DFT results

With r2SCAN, we obtain for Hf2GeP [P63/mmc] a hafnium electric field gradient (Vzz) of -11.7 ×10²¹ V/m², an EFG asymmetry (Hf) of 0.00, an absolute value of eQV_zz/h at the hafnium nucleus of 955 MHz, a highest ν_NQR(Hf) of 205 MHz, a germanium electric field gradient (Vzz) of -2.16 ×10²¹ V/m² and an EFG asymmetry (Ge) of 0.00. Calculations on MgNi4Si6 [I-42m] with r2SCAN yield a magnesium electric field gradient (Vzz) of 0.60 ×10²¹ V/m², an EFG asymmetry (Mg) of 0.00, an absolute value of eQV_zz/h at the magnesium nucleus of 2.89 MHz, a highest ν_NQR(Mg) of 0.868 MHz, a nickel electric field gradient (Vzz) of -2.12 ×10²¹ V/m² and an EFG asymmetry (Ni) of 0.57. With r2SCAN, we obtain for Pd2PtAu2 [R-3m] a palladium electric field gradient (Vzz) of -1.79 ×10²¹ V/m², an EFG asymmetry (Pd) of 0.00, an absolute value of eQV_zz/h at the palladium nucleus of 28.5 MHz and a highest ν_NQR(Pd) of 8.55 MHz. Calculations on Fr2Li3Br5 [C2/m] with r2SCAN+rVV10 yield a francium electric field gradient (Vzz) of 14.8 ×10²¹ V/m² and an EFG asymmetry (Fr) of 0.93. Calculations on Mo2AlSi3 [P4mm] with r2SCAN yield an aluminum electric field gradient (Vzz) of -1.77 ×10²¹ V/m², an EFG asymmetry (Al) of 0.00, an absolute value of eQV_zz/h at the aluminum nucleus of 6.28 MHz and a highest ν_NQR(Al) of 1.88 MHz. Calculations on Ba8PtS3I4 [R-3m] with r2SCAN+rVV10 yield a sulfur electric field gradient (Vzz) of -1.25 ×10²¹ V/m², an EFG asymmetry (S) of 0.27, an absolute value of eQV_zz/h at the sulfur nucleus of 2.09 MHz and a highest ν_NQR(S) of 1.06 MHz. Calculations on Au7In2Ga2 [C2/m] with r2SCAN yield an indium electric field gradient (Vzz) of 11.4 ×10²¹ V/m², an EFG asymmetry (In) of 0.65, an absolute value of eQV_zz/h at the indium nucleus of 212 MHz, a highest ν_NQR(In) of 34.1 MHz, a gallium electric field gradient (Vzz) of 9.57 ×10²¹ V/m² and an EFG asymmetry (Ga) of 0.06. Calculations on Tl2Se (thallium(I) selenide) [P-3m1] with r2SCAN+rVV10 yield a thallium electric field gradient (Vzz) of -2.80 ×10²¹ V/m², an EFG asymmetry (Tl) of 0.00, a selenium electric field gradient (Vzz) of -7.83 ×10²¹ V/m² and an EFG asymmetry (Se) of 0.00. With r2SCAN, we obtain for Ag2Zn5 [R-3m] a silver electric field gradient (Vzz) of 0.48 ×10²¹ V/m² and an EFG asymmetry (Ag) of 0.00. With r2SCAN, we obtain for DyRu2Ge2 [I4/mmm] a ruthenium electric field gradient (Vzz) of 4.54 ×10²¹ V/m², an EFG asymmetry (Ru) of 0.00, an absolute value of eQV_zz/h at the ruthenium nucleus of 50.5 MHz, a highest ν_NQR(Ru) of 15.1 MHz, a germanium electric field gradient (Vzz) of 6.76 ×10²¹ V/m² and an EFG asymmetry (Ge) of 0.00. Calculations on LaAsS [Pnma] with r2SCAN yield a lanthanum electric field gradient (Vzz) of 3.24 ×10²¹ V/m², an EFG asymmetry (La) of 0.97, an absolute value of eQV_zz/h at the lanthanum nucleus of 16.1 MHz, a highest ν_NQR(La) of 3.11 MHz, an arsenic electric field gradient (Vzz) of -32.2 ×10²¹ V/m² and an EFG asymmetry (As) of 0.26. Calculations on CrAsS3 [Pnma] with r2SCAN+rVV10 yield a chromium electric field gradient (Vzz) of -0.61 ×10²¹ V/m², an EFG asymmetry (Cr) of 0.95, an absolute value of eQV_zz/h at the chromium nucleus of 2.21 MHz, a highest ν_NQR(Cr) of 1.26 MHz, an arsenic electric field gradient (Vzz) of -17.1 ×10²¹ V/m² and an EFG asymmetry (As) of 0.04. Calculations on RbTlSiSe2S [C2/m] with r2SCAN+rVV10 yield a rubidium electric field gradient (Vzz) of 2.81 ×10²¹ V/m², an EFG asymmetry (Rb) of 0.28, an absolute value of eQV_zz/h at the rubidium nucleus of 9.08 MHz, a highest ν_NQR(Rb) of 4.60 MHz, a thallium electric field gradient (Vzz) of -10.6 ×10²¹ V/m² and an EFG asymmetry (Tl) of 0.16. With r2SCAN, we obtain for PbIr2O6 [P-31m] a lead electric field gradient (Vzz) of -3.84 ×10²¹ V/m², an EFG asymmetry (Pb) of 0.00, an oxygen electric field gradient (Vzz) of -7.10 ×10²¹ V/m², an EFG asymmetry (O) of 0.39, an absolute value of eQV_zz/h at the oxygen nucleus of 4.40 MHz and a highest ν_NQR(O) of 1.28 MHz. With r2SCAN, we obtain for KInF3 [C2/m] a potassium electric field gradient (Vzz) of 2.33 ×10²¹ V/m², an EFG asymmetry (K) of 0.14, an absolute value of eQV_zz/h at the potassium nucleus of 3.39 MHz, a highest ν_NQR(K) of 1.70 MHz, an indium electric field gradient (Vzz) of -19.0 ×10²¹ V/m² and an EFG asymmetry (In) of 0.13. Calculations on Cs2CuCl7 [I4/mmm] with r2SCAN+rVV10 yield a cesium electric field gradient (Vzz) of 0.04 ×10²¹ V/m², an EFG asymmetry (Cs) of 0.00, an absolute value of eQV_zz/h at the cesium nucleus of 0.0034 MHz, a highest ν_NQR(Cs) of 0.0007 MHz, a copper electric field gradient (Vzz) of -11.8 ×10²¹ V/m² and an EFG asymmetry (Cu) of 0.00. With r2SCAN, we obtain for Co4Ni3 [P63/m] a nickel electric field gradient (Vzz) of -0.85 ×10²¹ V/m², an EFG asymmetry (Ni) of 0.54, an absolute value of eQV_zz/h at the nickel nucleus of 3.32 MHz and a highest ν_NQR(Ni) of 1.74 MHz. With r2SCAN, we obtain for Fe2PdAl3 [P4/mmm] an iron electric field gradient (Vzz) of 2.00 ×10²¹ V/m², an EFG asymmetry (Fe) of 0.00, a palladium electric field gradient (Vzz) of -1.09 ×10²¹ V/m², an EFG asymmetry (Pd) of 0.00, an absolute value of eQV_zz/h at the palladium nucleus of 17.4 MHz and a highest ν_NQR(Pd) of 5.23 MHz. Calculations on ScPt2Zn3 [P6/mmm] with r2SCAN yield a scandium electric field gradient (Vzz) of 8.18 ×10²¹ V/m², an EFG asymmetry (Sc) of 0.00, an absolute value of eQV_zz/h at the scandium nucleus of 43.5 MHz, a highest ν_NQR(Sc) of 9.32 MHz, a zinc electric field gradient (Vzz) of 8.67 ×10²¹ V/m² and an EFG asymmetry (Zn) of 0.53. Calculations on Ba3Ru2Sn7 [Cmmm] with r2SCAN yield a ruthenium electric field gradient (Vzz) of 2.51 ×10²¹ V/m², an EFG asymmetry (Ru) of 0.16, an absolute value of eQV_zz/h at the ruthenium nucleus of 27.9 MHz and a highest ν_NQR(Ru) of 8.34 MHz. With r2SCAN, we obtain for Ce2N2Te [I4/mmm] a nitrogen electric field gradient (Vzz) of 0.54 ×10²¹ V/m², an EFG asymmetry (N) of 0.00, an absolute value of eQV_zz/h at the nitrogen nucleus of 0.268 MHz, a highest ν_NQR(N) of 0.201 MHz, a tellurium electric field gradient (Vzz) of -0.96 ×10²¹ V/m² and an EFG asymmetry (Te) of 0.00. With r2SCAN, we obtain for La7Ga3N2 [Cmmm] a nitrogen electric field gradient (Vzz) of -1.36 ×10²¹ V/m², an EFG asymmetry (N) of 0.42, an absolute value of eQV_zz/h at the nitrogen nucleus of 0.675 MHz and a highest ν_NQR(N) of 0.577 MHz. Calculations on KTiF4 [Pnma] with r2SCAN+U yield a titanium electric field gradient (Vzz) of 3.33 ×10²¹ V/m², an EFG asymmetry (Ti) of 0.03, an absolute value of eQV_zz/h at the titanium nucleus of 19.9 MHz and a highest ν_NQR(Ti) of 4.26 MHz. With r2SCAN, we obtain for PtCrHfO6 [P42nm] a chromium electric field gradient (Vzz) of -7.06 ×10²¹ V/m², an EFG asymmetry (Cr) of 0.53, an absolute value of eQV_zz/h at the chromium nucleus of 25.6 MHz, a highest ν_NQR(Cr) of 13.4 MHz, a hafnium electric field gradient (Vzz) of 13.7 ×10²¹ V/m² and an EFG asymmetry (Hf) of 0.52. Calculations on NiIr [C2/m] with r2SCAN yield a nickel electric field gradient (Vzz) of 2.36 ×10²¹ V/m², an EFG asymmetry (Ni) of 0.67, an absolute value of eQV_zz/h at the nickel nucleus of 9.23 MHz and a highest ν_NQR(Ni) of 4.95 MHz. With r2SCAN, we obtain for Ta2Cr3Ge [R-3m] a tantalum electric field gradient (Vzz) of -9.97 ×10²¹ V/m², an EFG asymmetry (Ta) of 0.00, an absolute value of eQV_zz/h at the tantalum nucleus of 764 MHz, a highest ν_NQR(Ta) of 164 MHz, a chromium electric field gradient (Vzz) of 6.35 ×10²¹ V/m² and an EFG asymmetry (Cr) of 0.60. Calculations on CaY2ZrN4 [P2/m] with r2SCAN yield a calcium electric field gradient (Vzz) of -1.23 ×10²¹ V/m², an EFG asymmetry (Ca) of 0.29, an absolute value of eQV_zz/h at the calcium nucleus of 1.22 MHz, a highest ν_NQR(Ca) of 0.258 MHz, a zirconium electric field gradient (Vzz) of -7.28 ×10²¹ V/m² and an EFG asymmetry (Zr) of 0.22. Calculations on Pt2Zn [I4/mmm] with r2SCAN yield a zinc electric field gradient (Vzz) of -2.68 ×10²¹ V/m², an EFG asymmetry (Zn) of 0.00, an absolute value of eQV_zz/h at the zinc nucleus of 7.92 MHz and a highest ν_NQR(Zn) of 2.37 MHz. Calculations on TlInSnBr4 [Cmcm] with r2SCAN+rVV10 yield a thallium electric field gradient (Vzz) of -14.8 ×10²¹ V/m², an EFG asymmetry (Tl) of 0.00, an indium electric field gradient (Vzz) of -12.4 ×10²¹ V/m², an EFG asymmetry (In) of 0.01, an absolute value of eQV_zz/h at the indium nucleus of 231 MHz and a highest ν_NQR(In) of 38.4 MHz. Calculations on SrNiAs [I41md] with r2SCAN yield a strontium electric field gradient (Vzz) of -1.32 ×10²¹ V/m², an EFG asymmetry (Sr) of 0.18, an absolute value of eQV_zz/h at the strontium nucleus of 9.72 MHz, a highest ν_NQR(Sr) of 1.62 MHz, a nickel electric field gradient (Vzz) of 2.32 ×10²¹ V/m² and an EFG asymmetry (Ni) of 0.16. Calculations on CaAu11Si [C2/m] with r2SCAN yield a calcium electric field gradient (Vzz) of -0.28 ×10²¹ V/m², an EFG asymmetry (Ca) of 0.05, an absolute value of eQV_zz/h at the calcium nucleus of 0.272 MHz, a highest ν_NQR(Ca) of 0.058 MHz, a silicon electric field gradient (Vzz) of -4.34 ×10²¹ V/m² and an EFG asymmetry (Si) of 0.61. With r2SCAN, we obtain for MgGa4 [Imma] a magnesium electric field gradient (Vzz) of 0.70 ×10²¹ V/m², an EFG asymmetry (Mg) of 0.55, an absolute value of eQV_zz/h at the magnesium nucleus of 3.38 MHz and a highest ν_NQR(Mg) of 0.962 MHz.